Computed values

AlCrO2(OH)2 [Pm, monoclinic] | r2SCAN+U | mean atomic volume 7 Å³/atom
Mn7V(PO4)12 [P1, triclinic] | r2SCAN+U | mean atomic volume 11 Å³/atom
Ba6Mg5Zn [Cmmm, orthorhombic] | r²SCAN | R(450 nm) 49 % | R(550 nm) 57 % | R(633 nm) 50 % | R(650 nm) 49 %
amorphous B0.467C0.533:H (10 at.% H, density 1.727 g/cm³) | r2SCAN+rVV10 (remark: a learned potential made the glass; this method failed its lab check; its conductivities tend to be low) | Allen–Feldman thermal conductivity κAF at T = 600 K 1.78 W/m-K
Pb2TiO(SeO3)2ClF [P21, monoclinic] | r²SCAN | refractive index n for polarisation along θ = 60° from z, φ = 180° from x 1.957 | refractive index n for polarisation along θ = 30° from z, φ = 0° from x 2.061 | n (E ∥ b) 2.164
BaPd(SO4)2 [C2/m, monoclinic], p-type carriers | HSE06 + SOC (remark: The holes are so heavy that they may hop rather than move in bands, which the calculation assumes) | absolute Seebeck coefficient S(T = 600 K) at doping level N = 1e+18 cm⁻³ 784 μV/K | absolute Seebeck coefficient S(T = 600 K) at doping level N = 1e+19 cm⁻³ 586 μV/K | absolute Seebeck coefficient S(T = 600 K) at doping level N = 1e+20 cm⁻³ 387 μV/K | absolute Seebeck coefficient S(T = 600 K) at doping level N = 1e+21 cm⁻³ 181 μV/K
MgCrO4 (magnesium chromate) [Cmcm, orthorhombic] | GGA-PBEsol | computed band gap Eg 2.3 eV
CrB-type manganese monoboride | r²SCAN | elastic stiffness constant C11 439 GPa | elastic stiffness constant C12 127 GPa | elastic stiffness constant C13 158 GPa | elastic stiffness constant C22 493 GPa | elastic stiffness constant C23 126 GPa | elastic stiffness constant C33 536 GPa
MoCrC [P21/c, monoclinic] | r²SCAN | elastic stiffness constant C11 366 GPa | elastic stiffness constant C12 138 GPa | elastic stiffness constant C13 139 GPa | elastic stiffness constant C22 362 GPa | elastic stiffness constant C23 122 GPa | elastic stiffness constant C33 414 GPa
IrPd2Al2 [Cmmm, orthorhombic] | r²SCAN | DOS at EF with SOC 0.17 per eV per atom
KOsCl2F6 [Pmmn, orthorhombic] | r2SCAN+rVV10 | mean atomic volume 21 Å³/atom
SrMgZn2Ga [Imm2, orthorhombic] | r²SCAN | bulk modulus 49 GPa
Li5US5 [C2/m, monoclinic] | r²SCAN | n-type DOS effective mass 7.3 mₑ | conduction band effective density of states Nc at room temperature 4.9e+20 cm^-3 | CB1–CB2 separation within the CBM spin channel 0.00 eV | hole DOS mass mdh 29 mₑ | NV (300 K) 4e+21 cm^-3 | E(VB) − E(VB−1) in the spin channel of the valence-band maximum 0.40 eV
beta-Ga2O3 [C2/m], Zn on Ga's site next to interstitial H | PBE0 | (+/0) defect level above the top of the valence band 1.04 eV
AlB2-type manganese diboride [P6/mmm, hexagonal] | GGA-PBE | unit-cell parameter c 2.947 Å; vs experiment: a = 3.007, c = 3.037 Å (AlB2 type)
BaMg5Cu2 [Immm, orthorhombic] | r²SCAN | DOS at EF 0.68 per eV per atom